Computed values

Crystal  Space group  Theory  Result
orthorhombic Al1 As4 B1 In2  Amm2  vdW-DF3-opt1  volume of the unit cell (16 atoms) 363.4 Å³; volume per atom 22.71 Å³
monoclinic Ba2 Bi1 Br1  C2/m  SevenNet-0 (machine-learned potential)  unit cell volume (Z = 2) 341.2 Å³; volume per atom 42.65 Å³
trigonal ordered Ge0.5SiSn0.5C  P3m1  PET-OMat-S (machine-learned potential)  unit cell volume 95.05 Å³; number of atoms in the cell 6
smithsonite (ZnCO3)  R-3c  LDA  volume of the unit cell (hexagonal axes) 270.8 Å³; number of atoms in the cell 30
orthorhombic Mg1 O3 V1  Cmcm  r²SCAN  cell volume V (Z = 4) 277.2 Å³
tetragonal Ba3 N6 U2  I4/mmm  r²SCAN  volume of the conventional unit cell 416.7 Å³; number of formula units Z 2
tetragonal Co1 Fe8  I4/mmm  PET-OMat-S (machine-learned potential)  cell volume V (18 atoms) 206.8 Å³
orthorhombic Bi1 I1 O2 Sr1  Cmcm  r²SCAN  unit cell volume 466.6 Å³; number of atoms in the cell 20
CuMn2AlO6  Ibca  r²SCAN+U  unit cell volume (80 atoms) 780.0 Å³
hexagonal Gd1 Rh5 Si3  P63/m  r²SCAN  unit cell volume 807.8 Å³; number of atoms in the cell 54; volume per atom 14.96 Å³
Ba5Sb2O2  Cc  r²SCAN  volume of the unit cell (36 atoms) 1273 Å³
Cd4Hg2SeSTe4  C2  rev-vdW-DF2  unit cell volume 803.5 Å³; number of atoms in the cell 24
BaGdFe4O7  P21  PBE+U  unit cell volume (26 atoms) 386.9 Å³
hexagonal Ni2 Sb1 Sn1  P-6m2  PET-OMat-S (machine-learned potential)  conventional cell volume 69.44 Å³; number of formula units Z 1
tetragonal Ca2 Mg1 N1 Zn1  P4/mmm  HSE12s  unit-cell volume (Z = 1) 103.6 Å³
Ag4Au2Cu  Immm  PET-OMat-S (machine-learned potential)  unit-cell volume 238.6 Å³; number of atoms in the cell 14